First-principles data

crystal	symmetry	method	ΔH_f [eV per atom]	observed
Sn6Se2S3	C2, No. 5	DFT (r2SCAN)	-0.3	-
GaIn2Mg	I-4m2, No. 119	DFT (PBEsol)	-0.1	-
Ca2SrBa3S6	Cm, No. 8	DFT (PBEsol)	-2.2	-
ScWN3	P21/m	DFT (r2SCAN)	-1.1	-
Na2TbInCl6	R3	r²SCAN+rVV10	-2.1	-
Mg2SiO4	P1	DFT (r2SCAN)	-2.8	Mg2SiO4 (forsterite, Pnma): formation enthalpy -520.4 kcal/mol, or -3.224 eV/atom (298 K)
Cm2SeCl4	C2/c	r²SCAN+rVV10	-2.5	-
Fe2RaS3	Amm2, No. 38	DFT (r2SCAN)	-1.2	-